{"formula": "AgCu2AsSe2S2", "sg": "Fmm2", "xc": "MACE-MPA-0 (machine-learned potential)", "conventional cell volume [Å³]": 693.8, "number of formula units Z": 4}